SrSiVBiO8 [P3] was studied in GGA-PBEsol, where its unit cell volume (12 atoms) equals 159.1 Å³.